Simulation summary

PBEsol predicts that Sr2PtH4 in I4/mmm has a lowest optical phonon frequency at Γ (imaginary shown as negative) of 86.01 1/cm, a mean clamped-ion dielectric constant of 9.992 and a zero-frequency electronic refractive index (directional average) of 3.161.

r2SCAN predicts that S1 Sc1 Se1 in C2/m has a √⟨u²⟩ per Cartesian component for Sc at 298 K of 0.096 Å, a √⟨u²⟩ per Cartesian component for Se at 298 K of 0.108 Å and a √⟨u²⟩ per Cartesian component for S at 298 K of 0.091 Å.

r2SCAN predicts that aluminum molybdate in Pbcn has a heat of formation of -2.46 eV/atom.

r²SCAN+rVV10 predicts that P63/mmc Nb4AlC3(0001) on Cmce BaSiN2(010) has a minimum atom–atom distance between film and substrate of 3.52 Å and a potential step due to the interface dipole of 2.72 eV.

r²SCAN shifted to the HSE06 gap gives alpha-strontium pyrovanadate in P-1 a long-wavelength refractive index of 1.93, an electronic dielectric constant of 3.73, a RI at 589 nm of 1.98, a long-wavelength refractive-index anisotropy of 0.056, a 589 nm birefringence of 0.061 and an Abbe's number of 30.

r²SCAN+rVV10 with HSE06 band edges gives CaZnF4 (001) on CaTiO3 (010) an Ev(CaZnF4) - Ev(CaTiO3) of -2.83 eV and an Ec(CaZnF4) - Ec(CaTiO3) of 1.07 eV.

Boltzmann equation in PET-MAD, on a structure that the potential relaxed and DFT didn't, with Be's mass set to 2 predicts that B1 Be1 Ga1 in F-43m (temperature: 300, mass of: Be, mass: 2.0) has a proportion of lattice thermal conductivity due to intermode tunnelling at 300 K (Boltzmann transport, ML interatomic potential, modified mass for one element) of 0.64 %, a proportion of heat-carrying phonon scattering due to 4-phonon interactions at 300 K (Peierls-Boltzmann equation, machine-learning force field, one element assigned a different mass) of 7.2 %, a phonon mean free path at 50% cumulative lattice thermal conductivity at 300 K (BTE, machine-learning potential, one element's mass changed) of 120.8 nm, an a-axis phonon thermal conductivity κph at T = 300 K (Boltzmann transport, machine-learned force field, one element's mass artificially changed) of 38.78 W/m·K, a κL along b at 300 K (BTE, MLIP, one element's mass modified) of 38.78 W/m·K and a c-axis κL at 300 K (MLIP, phonon BTE, one element's mass modified) of 38.78 W/m·K.

r2SCAN gives Nb8 Pd1 in I4/mmm an interband imaginary permittivity ε″ at 0.5 eV of 118, an interband imaginary permittivity ε″ at 0.75 eV of 96, an interband imaginary permittivity ε″ at 1 eV of 70, an interband imaginary permittivity ε″ at 1.25 eV of 49, an interband imaginary permittivity ε″ at 1.5 eV of 37 and an interband imaginary permittivity ε″ at 2 eV of 25.

r2SCAN gives Al1 Ga2 Ni5 in Cmmm (remark: metallic, and in good metals electrons carry most of the heat) a bulk-to-shear modulus ratio of 2.37, a P-wave velocity VP of 5.94 km/s, a vt of 3.09 km/s, a mean acoustic wave velocity of 3.46 km/s, a ΘD of 457 K and a minimum phonon thermal conductivity of 1.3 W/m·K.

r2SCAN predicts that the (001) surface of breyite (CaSiO3) in P-1 (ending in 2 O over O) has an outward displacement of the outermost O atoms relative to the slab centre of -0.07 Å.

r2SCAN predicts that Ag1 Al2 Ba1 Si1 in I4mm has a volume of 22.2 Å³/atom.

PBEsol predicts that Se4 Si3 in Pbam has a heat of formation of -0.16 eV/atom.

r²SCAN with HSE06 band edges predicts that Cu on Mg's site in Mg3P2 in Ia-3 has an emission FWHM at 300 K for electron capture in charge state 0 of 0.29 eV.

r2SCAN gives ZrPS in P4/nmm a heat of formation of -1.41 eV/atom.

HSE06 predicts that a random alloy of Sn0.619S0.381O2 in P42/mnm (remark: The cell didn't keep the structure that is given, since its atoms moved up to 1.0 Å from their sites, so its values are those of a distorted form; Its mixing energy is beyond any such alloy's, so the calculation probably failed) has a theoretical band gap Eg of 1.63 eV.

r²SCAN+rVV10 predicts that the Ta-ended ε-TaN-structured TaN (0001)–Ti (0001) interface (remark: this method failed its lab check) has a work of separation of 5.36 J/m2, a Wad (capped at 2γ_metal) of 4.81 J/m2 and a Young's contact angle of 0 deg.